orthorhombic Mg$_2$Zn$_2$STe$_3$ in Pmm2, no. 25 (+1% uniaxial strain along [100]) was studied in GGA-PBEsol, where its lowest Γ-point phonon frequency excluding acoustic modes (imaginary reported as negative) equals 44.54 cm-1.

Within r²SCAN, tetragonal Mg$_3$GeS$_4$ in I$\bar{4}$2m, no. 121 is found to have a lowest Γ-point phonon frequency excluding acoustic modes (imaginary reported as negative) of 83.49 cm-1, a mean high-frequency relative permittivity of 4.958, a direction-averaged n(0) of 2.227 and a birefringence (n$_e$ − n$_o$) of -0.055.

NiCo2Si2 in P3m1 was studied in HSE06, where its lowest Γ-point phonon frequency excluding acoustic modes (imaginary reported as negative) equals 113.9 cm-1.

Within MACE-MPA-0 (machine-learned potential), monoclinic InGaB$_2$P$_3$Sb in Cm, no. 8 (remark: doubtful: it relaxed to a cell whose proportions differ from the given one's by over 8%) is found to have a lowest Γ-point phonon frequency excluding acoustic modes (imaginary reported as negative) of 47.35 cm-1.

HfNb2C2N in P3m1 was studied in PET-OMat-S (machine-learned potential), where its lowest Γ-point phonon frequency excluding acoustic modes (imaginary reported as negative) equals 99.72 cm-1.

WO3 in Pm-3m (+3.6% biaxial strain in the (111) plane) was studied in PBEsol+SOC, where its lowest Γ-point phonon frequency excluding acoustic modes (imaginary reported as negative) equals -355.6 cm-1.

rhombohedral Cd$_2$Be$_2$S$_3$Se in R3m, no. 160 (-1% uniaxial strain along [1-100]) was studied in GGA-PBEsol, where its lowest Γ-point phonon frequency excluding acoustic modes (imaginary reported as negative) equals 32.60 cm-1, its mean high-frequency relative permittivity equals 6.161 and its direction-averaged n(0) equals 2.482.

tetragonal VGaRu$_2$ in P4/mmm, no. 123 was studied in SevenNet-l3i5 (machine-learned potential), where its lowest Γ-point phonon frequency excluding acoustic modes (imaginary reported as negative) equals -50.17 cm-1.

Within GGA-PBEsol, Cu4SnGeS6 in Cm (+3% biaxial strain in the (100) plane) is found to have a lowest Γ-point phonon frequency excluding acoustic modes (imaginary reported as negative) of 62.38 cm-1.

Within GGA-PBEsol, scheelite-type PbWO$_4$ is found to have a lowest Γ-point phonon frequency excluding acoustic modes (imaginary reported as negative) of 52.98 cm-1.

Within HSE06, cubic ZrV$_4$Hf in F$\bar{4}$3m, no. 216 (on the lattice of ZrV4W) is found to have a lowest Γ-point phonon frequency excluding acoustic modes (imaginary reported as negative) of 97.28 cm-1.

Within r²SCAN, rhombohedral Ga$_5$N$_2$As$_2$Sb in R3m, no. 160 is found to have a lowest Γ-point phonon frequency excluding acoustic modes (imaginary reported as negative) of 39.12 cm-1.

Within HSEsol, orthorhombic RhPt$_2$Zn in Cmmm, no. 65 (-4.5% biaxial strain in the (001) plane, other dimensions held) is found to have a lowest Γ-point phonon frequency excluding acoustic modes (imaginary reported as negative) of 85.72 cm-1.

orthorhombic In$_6$PAs$_5$ in C222, no. 21 was studied in PET-OMAD-S (machine-learned potential), where its lowest Γ-point phonon frequency excluding acoustic modes (imaginary reported as negative) equals 50.02 cm-1, its lattice thermal conductivity at 300 K, averaged over x, y and z equals 17.41 W m⁻¹ K⁻¹ and its average κ$_L$ at 300 K (isotopically pure) equals 17.44 W m⁻¹ K⁻¹.

tetragonal WAg$_2$Cu in I4/mmm, no. 139 was studied in PET-OMat-S (machine-learned potential), where its lowest Γ-point phonon frequency excluding acoustic modes (imaginary reported as negative) equals 106.5 cm-1.

tetragonal Al$_4$AsSb$_3$ in I$\bar{4}$2m, no. 121 was studied in LDA, where its lowest Γ-point phonon frequency excluding acoustic modes (imaginary reported as negative) equals 71.51 cm-1.

BeCd2Te3 in P3m1 (-2.4% biaxial strain in the (0001) plane) was studied in r²SCAN, where its lowest Γ-point phonon frequency excluding acoustic modes (imaginary reported as negative) equals 19.60 cm-1, its mean high-frequency relative permittivity equals 7.454 and its direction-averaged n(0) equals 2.730.

Within rVV10, tetragonal BiSbOS$_2$ in P4/nmm, no. 129 (+3% biaxial strain in the (001) plane) is found to have a lowest Γ-point phonon frequency excluding acoustic modes (imaginary reported as negative) of -160.3 cm-1.

MnCo5Ni2 in I4/mmm was studied in r²SCAN, where its lowest Γ-point phonon frequency excluding acoustic modes (imaginary reported as negative) equals 124.3 cm-1.

tetragonal Li$_2$MgHgSb$_2$ in P$\bar{4}$m2, no. 115 was studied in SOGGA, where its lowest Γ-point phonon frequency excluding acoustic modes (imaginary reported as negative) equals 38.32 cm-1.

Within r²SCAN, trigonal InCdBiCl$_6$ in P312, no. 149 is found to have a lowest Γ-point phonon frequency excluding acoustic modes (imaginary reported as negative) of 28.44 cm-1, a mean high-frequency relative permittivity of 3.624, a direction-averaged n(0) of 1.904 and a birefringence (n$_e$ − n$_o$) of -0.056.

Within PET-OMat-S+D3(BJ) (machine-learned potential), rhombohedral In$_3$AlAs$_4$ in R3m, no. 160 (+2.4% uniaxial strain along [11-20]) is found to have a lowest Γ-point phonon frequency excluding acoustic modes (imaginary reported as negative) of 33.93 cm-1.

Within r2SCAN+D3(BJ), monoclinic ScAlCl$_6$ in C2, no. 5 is found to have a lowest Γ-point phonon frequency excluding acoustic modes (imaginary reported as negative) of 91.71 cm-1.

Within PET-OMat-S (machine-learned potential), rhombohedral NbMoCN in R3m, no. 160 (on the lattice of NbZrCN) is found to have a lowest Γ-point phonon frequency excluding acoustic modes (imaginary reported as negative) of 122.3 cm-1.

orthorhombic VPd$_3$Au$_2$ in Cmmm, no. 65 was studied in SevenNet-l3i5 (machine-learned potential) (remark: not the ground state), where its lowest Γ-point phonon frequency excluding acoustic modes (imaginary reported as negative) equals 63.64 cm-1.

Within LDA, SrO2 in Cmcm is found to have a lowest Γ-point phonon frequency excluding acoustic modes (imaginary reported as negative) of 113.8 cm-1, a mean high-frequency relative permittivity of 2.923 and a direction-averaged n(0) of 1.710.

orthorhombic CuSn$_4$ in Ccce, no. 68 (+2% uniaxial strain along [010]) was studied in HSE06, where its lowest Γ-point phonon frequency excluding acoustic modes (imaginary reported as negative) equals 35.27 cm-1.

Within HSE06, tetragonal Fe$_2$Pd$_3$Cu in P4/mmm, no. 123 (on the lattice of Fe2Pd3Au) (remark: doubtful: the run may have ended in a false, metastable or unconverged electronic or spin state) is found to have a lowest Γ-point phonon frequency excluding acoustic modes (imaginary reported as negative) of -124.3 cm-1.

Within GGA-PBEsol, CrB-type NbB (+1.6% biaxial strain in the (001) plane) is found to have a lowest Γ-point phonon frequency excluding acoustic modes (imaginary reported as negative) of 216.3 cm-1.

L12 TiPd$_3$ (+1.5% biaxial strain in the (111) plane) was studied in r²SCAN, where its lowest Γ-point phonon frequency excluding acoustic modes (imaginary reported as negative) equals 121.3 cm-1.

rhombohedral Ga$_4$PAsSb$_2$ in R3m, no. 160 (at 4.5 GPa) was studied in SevenNet-l3i5 (machine-learned potential), where its lowest Γ-point phonon frequency excluding acoustic modes (imaginary reported as negative) equals 38.01 cm-1.

Within r²SCAN, trigonal CsZnAlF$_6$ in P312, no. 149 is found to have a lowest Γ-point phonon frequency excluding acoustic modes (imaginary reported as negative) of 58.86 cm-1, a mean high-frequency relative permittivity of 1.964, a direction-averaged n(0) of 1.401 and a birefringence (n$_e$ − n$_o$) of -0.011.